Computed values

When Bi2MgCaK2 [P-4m2, tetragonal] is calculated with r2SCAN+rVV10, the hole effective mass in the ab plane is 1.0 m0. When CsTi3O19P5 [Cm, monoclinic] is calculated with r2SCAN, the effective mass of holes at 2° to the c-axis is 2.2 m0, the hole eff. mass (2° from bc-plane normal) is 11 m0 and the mh* along b is 31 m0. When CdHfGeO5 [C2/c] is calculated with r2SCAN, the hole mass 7° off [101] is 2.2 m0, the hole mass 2° off [10−1] is 6.2 m0 and the mh* along b is 11 m0. We ran r2SCAN+U on MgMn2O(PO4)2 [Pnma] and found that its mh* along b is 1.1 m0, its effective hole mass parallel to a is 16 m0 and its hole effective mass along [001] is 26 m0. We ran r2SCAN+rVV10 on C13H16O2 [P21, monoclinic] and found that its effective mass of holes at 2° to the c-axis is 4.0 m0, its mh* along b is 5.1 m0 and its hole eff. mass (2° from bc-plane normal) is 38 m0. We ran r2SCAN+rVV10 on C13H13N3OS [P21] and found that its hole mass 12° off the a-axis is 4.2 m0, its mh* along b is 5.0 m0 and its effective hole mass along a direction tilted 12° from the normal to the a–b plane is 8.8 m0. We ran r2SCAN on YAcWO6 [P312] and found that its hole effective mass in the ab plane is 1.4 m0 and its hole effective mass along [001] is 1.8 m0. When Ag2SrTe2 [C2/c, monoclinic] is calculated with r2SCAN+rVV10, the hole mass 8° off [101] is 0.24 m0, the mh* along b is 1.4 m0 and the hole mass 26° off [10−1] is 1.6 m0. When C8H6CaO5 [P21/c] is calculated with r2SCAN+rVV10, the hole mass 21° off [101] is 9.9 m0 and the mh* along b is 19 m0. When SnPb2Cl6 [P42/mnm, tetragonal] is calculated with r2SCAN+rVV10, the hole effective mass in the ab plane is 1.7 m0 and the hole effective mass along [001] is 3.1 m0. We ran r2SCAN on CaSiN2 [I-42d, tetragonal] and found that its hole effective mass in the ab plane is 1.2 m0 and its hole effective mass along [001] is 5.9 m0. We ran r2SCAN on RuCa6N5 [Cmcm, orthorhombic] and found that its mh* along b is 6.8 m0 and its effective hole mass parallel to a is 19 m0. We ran r2SCAN on AuCs2IF8 [Immm, orthorhombic] and found that its effective hole mass parallel to a is 7.0 m0 and its mh* along b is 11 m0. When AlRb2CsSb2 [Ibam, orthorhombic] is calculated with r2SCAN+rVV10, the effective hole mass parallel to a is 0.55 m0, the hole effective mass along [001] is 0.65 m0 and the mh* along b is 7.9 m0. When Y2GdSbO7 [Cmcm, orthorhombic] is calculated with r2SCAN, the effective hole mass parallel to a is 0.86 m0, the mh* along b is 3.2 m0 and the hole effective mass along [001] is 3.3 m0. When CrCuBaS3 [P21/m, monoclinic] is calculated with r2SCAN, the mh* along b is 0.44 m0 and the hole eff. mass (10° from bc-plane normal) is 6.4 m0. When BaCu4TiO(PO4)4 [P4/nmm] is calculated with r2SCAN, the hole effective mass in the ab plane is 15 m0 and the hole effective mass along [001] is 20 m0. When ZnSnTeO6 [P-31c] is calculated with r2SCAN, the hole effective mass in the ab plane is 11 m0 and the hole effective mass along [001] is 2.0 m0. When InMgF3 [C2/m, monoclinic] is calculated with r2SCAN+rVV10, the mh* along b is 0.62 m0, the hole eff. mass (3° from bc-plane normal) is 3.9 m0 and the effective mass of holes at 3° to the c-axis is 5.8 m0. When Li7RbSi2O8 [C2/m, monoclinic] is calculated with r2SCAN, the effective mass of holes at 2° to the c-axis is 6.2 m0, the mh* along b is 10 m0 and the hole eff. mass (2° from bc-plane normal) is 12 m0. We ran r2SCAN+rVV10 on C2H6O2N4 [P21/c, monoclinic] and found that its hole mass 8° off [101] is 4.0 m0, its mh* along b is 6.1 m0 and its hole mass 25° off the a-axis is 20 m0. We ran r2SCAN+rVV10 on C14H26N4 [P-1, triclinic] and found that its mh* (17° from b) is 5.0 m0, its hole mass 25° off [1−11] is 6.5 m0 and its hole mass 27° off [11−1] is 14 m0. When β-Si3N4 is calculated with r2SCAN, the hole effective mass in the ab plane is 0.91 m0 and the hole effective mass along [001] is 1.9 m0. When SiO2 [Pmma, orthorhombic] is calculated with r2SCAN, the effective hole mass parallel to a is 1.0 m0 and the hole effective mass along [001] is 2.0 m0. When Mn2Fe3CrP6O24 [P1, triclinic] is calculated with r2SCAN+U, the hole mass 3° off [1−10] is 1.2 m0, the hole mass 4° off [110] is 5.5 m0 and the effective hole mass along a direction tilted 5° from the normal to the a–b plane is 31 m0. We ran r2SCAN on ScAg2YO4 [P-3m1, trigonal] and found that its hole effective mass in the ab plane is 1.7 m0 and its hole effective mass along [001] is 4.9 m0. When Ag3YS3 [R-3, rhombohedral] is calculated with r2SCAN, the hole effective mass in the ab plane is 1.1 m0 and the hole effective mass along [001] is 0.43 m0. When Mn2Sr2O5 [Cmmm, orthorhombic] is calculated with r2SCAN+U, the mh* along b is 0.28 m0, the effective hole mass parallel to a is 1.4 m0 and the hole effective mass along [001] is 8.7 m0. We ran r2SCAN+rVV10 on Cd2ZnTe3 [Cc] and found that its effective hole mass along a direction tilted 10° from the normal to the a–b plane is 0.51 m0, its hole mass 10° off the a-axis is 0.57 m0 and its mh* along b is 0.61 m0. When Zn2CaCs2O4 [C2/m, monoclinic] is calculated with r2SCAN, the effective mass of holes at 13° to the c-axis is 2.0 m0, the mh* along b is 4.0 m0 and the hole eff. mass (13° from bc-plane normal) is 5.1 m0. When Cu2Ba2F7 [P-1, triclinic] is calculated with r2SCAN, the mh* along b is 5.8 m0 and the hole mass 20° off [1−11] is 37 m0. When NdLaNa2Se4 [P2/m, monoclinic] is calculated with r2SCAN+rVV10, the hole effective mass perpendicular to the bc plane is 0.68 m0, the hole effective mass along [001] is 2.1 m0 and the mh* along b is 2.1 m0.